Zr3Nb2Ga3 (space group P63/mcm) was studied in r²SCAN, where its unscreened Drude plasma energy equals 2.55 eV, its unscreened plasma energy (minimum over polarisation directions) equals 2.26 eV, its lowest plasmon energy equals 17.30 eV, its solar absorptance at zero transmittance equals 45 %, its daylight transmittance of a 10 nm film equals 20 % and its hyperbolic bandwidth equals 0.00 eV.
tetragonal cerium ruthenium phosphide (CeRu2P2) (space group I4/mmm) was studied in r²SCAN, where its unscreened Drude plasma energy equals 2.75 eV, its unscreened plasma energy (minimum over polarisation directions) equals 2.48 eV, its lowest plasmon energy equals 17.42 eV, its solar absorptance at zero transmittance equals 48 %, its daylight transmittance of a 10 nm film equals 22 % and its hyperbolic bandwidth equals 0.00 eV.